compound; space group; functional; result
Cs6Cu3MnTa2Se4S8; Fddd; r2SCAN; volume of the unit cell (Z = 8) 6109 Å³
Co1 Ga2 Gd1; #65; r2SCAN; "volume of the unit cell (Z = 4) 291.7 Å³; volume per atom 18.23 Å³"
H6 K3 Pt1; #164; r2SCAN; volume of the unit cell (Z = 2) 418.8 Å³
Cu1 Fe4 Zn5; #123; r2SCAN; "volume of the unit cell 125.0 Å³; number of atoms in the cell 10; volume per atom 12.50 Å³"
Ba1 Nd2 O5 Zn1; #140; r2SCAN+rVV10; "volume of the unit cell 523.8 Å³; number of formula units Z 4; volume per atom 14.55 Å³"
Cu2 Hg1 S4 Si1; #121; BLYP; volume of the unit cell (16 atoms) 337.5 Å³
Ta2C; R-3m; mBEEF; "volume of the unit cell (hexagonal axes) 122.2 Å³; number of atoms in the cell 9"
Al9 Mn1 Si2; #164; r2SCAN; volume of the unit cell (12 atoms) 181.8 Å³
Cs1 I3 Pb1; #140; PBEsol; "volume of the unit cell (Z = 4) 942.1 Å³; volume per atom 47.10 Å³"
AgGa2Ge; P4/mmm; PBEsol; "volume of the unit cell 70.49 Å³; number of atoms in the cell 4"
Al1 As4 Ga1 In2; #8; PBEsol; "volume of the unit cell 404.7 Å³; number of formula units Z 2"
Hf2 Pt1 Si4 W1; #6; PBE; "volume of the unit cell 130.9 Å³; number of formula units Z 1; volume per atom 16.36 Å³"